Formula & Symmetry & Functional & Result \\
\hline
SnAg₃ & #194 & r2SCAN-L & unit-cell volume 154.6 Å³; number of atoms in the cell 8; volume per atom 19.33 Å³ \\
MgCuAgSiS₄ & #7 & DFT-HSE06 & unit-cell volume 326.1 Å³; number of atoms in the cell 16 \\
vacancy-ordered double perovskite SnRb₂Br₆ & - & DFT-r2SCAN & unit-cell volume (36 atoms) 1243 Å³; volume per atom 34.53 Å³ \\
CoCrTe₂ & #164 & DFT-PBEsol & unit-cell volume (Z = 1) 76.25 Å³ \\
Zn₂Mg₅Se₇ & #71 & SevenNet-l3i5 (machine-learned potential) & unit-cell volume (28 atoms) 574.3 Å³ \\
cubic GaP & - & r2SCAN+rVV10 & unit-cell volume 160.7 Å³; number of atoms in the cell 8 \\
CuPbF₅ & #15 & DFT-r2SCAN & unit-cell volume (Z = 4) 430.4 Å³ \\
Rb2BaPtO4 & I-4m2 & OFR2 & unit-cell volume (Z = 2) 291.3 Å³ \\